{"formula": "hafnium germanate", "sg": "P4̄m2", "xc": "r2SCAN meta-GGA", "remark": "doubtful", "calculated smallest direct gap [eV]": 1.787}
{"formula": "Au4SnSb3", "sg": "Imm2", "xc": "r2SCAN meta-GGA", "ΔHf [eV/atom]": -0.03}
{"formula": "Zn₅AgRh₄", "sg": "P4/mmm", "xc": "r2SCAN meta-GGA", "Bader partial charge averaged over Rh sites [e]": -0.50, "Bader partial charge averaged over Ag sites [e]": -0.20, "Bader partial charge averaged over Zn sites [e]": 0.44}
{"formula": "delafossite silver indium oxide", "sg": "R3̄m", "xc": "MACE-MPA-0 (machine-learned potential)", "minimum optical phonon frequency ω_min at the Γ point (imaginary modes negative) [1/cm]": 74.25}
{"formula": "ZnMgGeO₄", "sg": "P4₁22", "case": "300 K", "xc": "r2SCAN meta-GGA", "cutoff frequency for 50% of the phonon heat transport [1/cm]": 74, "cutoff frequency for 90% of the phonon heat transport [1/cm]": 131}
{"formula": "NbTiGe₂As₂", "sg": "P4mm", "xc": "DFT-LDA", "mean atomic volume [Å^3/atom]": 16.2}
{"formula": "PtIr₂Rh₉", "sg": "P4/mmm", "xc": "r2SCAN meta-GGA", "remark": "metallic, and in good metals electrons carry most of the heat", "bulk/shear modulus ratio": 1.80, "longitudinal wave velocity [km s⁻¹]": 5.88, "shear-wave speed cs [km s⁻¹]": 3.33, "average speed of sound [km s⁻¹]": 3.70, "Debye temp. [K]": 458, "amorphous limit of the lattice thermal conductivity [W m-1 K-1]": 1.2}
{"formula": "Ba5Ag6", "sg": "Cmmm", "xc": "r2SCAN meta-GGA", "spectral width of the indefinite-permittivity range [eV]": 0.00, "interband ε2 averaged over 800–2500 nm": 25}
{"formula": "V₃SbO₁₀", "sg": "P1", "xc": "HSE06 hybrid DFT", "calculated bandgap energy [eV]": 3.26}
{"formula": "orthorhombic Bi₂GeO₅(100) on a cubic BN(110) substrate", "xc": "r2SCAN+rVV10", "work of separation [J m⁻²]": 1.68, "shortest nearest-neighbour distance across the interface [Å]": 1.47, "interface dipole potential step ΔV [eV]": -1.51}
{"formula": "OsRuEuP₂", "sg": "I4̄m2", "xc": "r2SCAN meta-GGA", "Bader volume averaged over Eu sites [Å3]": 18.9, "Bader volume averaged over Ru sites [Å3]": 16.2, "Bader volume averaged over Os sites [Å3]": 18.3, "Bader volume averaged over P sites [Å3]": 17.2}
{"formula": "AlGaBAs₃", "sg": "P3m1", "case": "pressurized to 10 GPa", "xc": "DFT (PBEsol)", "minimum optical phonon frequency ω_min at the Γ point (imaginary modes negative) [1/cm]": 44.90}
{"formula": "Sn₂ZnBaS₆", "sg": "C2/c", "xc": "r2SCAN+rVV10", "calculated min. direct gap [eV]": 1.71, "bandgap calculated with spin–orbit coupling (SOC) [eV]": 1.72}
{"formula": "ZrTiTa2N4", "sg": "Pmm2", "case": "+2% biaxial strain in the (001) plane", "xc": "DFT (PBEsol)", "mean atomic volume [Å^3/atom]": 10.8}
{"formula": "FrNO₂", "sg": "P3₁21", "xc": "r2SCAN meta-GGA", "electron mass m* in the basal (ab) plane [m0]": 5.6, "effective mass of electrons along the crystallographic c axis [m0]": 9.2}
{"formula": "C₆H₄N₆O₈Pb₃", "sg": "C2/c", "xc": "r2SCAN+rVV10 shifted to the HSE06 gap", "optical absorption edge at 1 μm⁻¹ (direct transitions only) [eV]": 4.84, "calculated absorption onset relative to the band gap [eV]": 0.16, "optical absorption edge at 10 μm⁻¹ (direct transitions only) [eV]": 5.17, "absorption coefficient at 589 nm from direct transitions [per μm]": 0.00, "η_max of an ideal 0.5 μm thick solar cell (direct transitions only) [%]": 0.0}
{"formula": "Bi₂Ca₂O₇", "sg": "Imma", "xc": "HSE06 hybrid DFT", "calculated min. direct gap [eV]": 1.90}
{"formula": "NaCl-type strontia", "xc": "r2SCAN meta-GGA", "remark": "doubtful: it includes the strain energy of another functional's geometry", "ΔHf [eV/atom]": -3.01, "experiment": "formation enthalpy = -592 kJ/mol (NaCl type, 298 K)"}
{"formula": "tantalum mononitride", "sg": "P6̄2m", "case": "300 K", "xc": "r2SCAN meta-GGA", "size of cubic forces relative to harmonic forces in per cent for classical thermal motion": 11, "100 × τ_4ph⁻¹/τ_total⁻¹ for heat-carrying modes": 14, "percentage of κ_lat carried by phonon coherences": 0.00}
{"formula": "Ag₂Pd₃Sr", "sg": "P6/mmm", "xc": "r2SCAN meta-GGA", "principal component of the electric field gradient at the strontium site [×10²¹ V/m²]": 3.13, "EFG asymmetry parameter η at the Sr site": 0.00, "Sr NQCC (absolute value) [MHz]": 23.1, "highest Sr NQR frequency [MHz]": 3.85, "principal component of the electric field gradient at the palladium site [×10²¹ V/m²]": -5.62, "EFG asymmetry parameter η at the Pd site": 0.96}
{"formula": "MoAg", "sg": "Pm-3m", "xc": "mBEEF", "density of electronic states g(E) within roughly 0.2 eV on either side of the Fermi level [states/eV per atom]": 1.254, "Fermi velocity averaged over the Fermi surface [10⁵ m/s]": 4.195, "ΔE relative to Pmma [meV/atom]": 502.8}
{"formula": "ZnAu₄Ba₂Si₃", "sg": "P4̄m2", "xc": "r2SCAN meta-GGA", "ωp [eV]": 4.47, "rms Fermi velocity ⟨v_F²⟩^(1/2) [×10⁵ m/s]": 6.65, "bulk resistivity × electron mean free path [×10⁻¹⁶ Ω m²]": 17.3, "minimum plasma frequency [eV]": 3.84, "ħω_p (max) [eV]": 4.75, "figure of merit ρλ along the optimal transport axis [×10⁻¹⁶ Ω m²]": 15.0}
{"formula": "Cu3CdFe4O12", "sg": "Im-3", "xc": "r2SCAN+U", "O 2p orbital occupancy per atom": 5.1, "barycentre of the filled part of the O 2p band referenced to the Fermi energy [eV]": -3.26}
{"formula": "Pt₇ScY₂P₃", "sg": "I4̄m2", "xc": "r2SCAN meta-GGA", "imaginary part of the dielectric constant due to interband transitions at 3 eV": 12, "imaginary part of the dielectric constant due to interband transitions at 5 eV": 9.4}